Calculated properties

Within perturbation theory (r2SCAN), Mg3BN3 [P63cm] (temperature: 900, bands: hse06, carriers: holes, doping: 19) is found to have a high-frequency dielectric constant ε∞ used in the AMSET calculation of 3.8.
Within r2SCAN+rVV10, La5SbTe4 [No. 139] is found to have a λ at the reflectance dip of 700 nm and a reflectance at the dip of 19 %.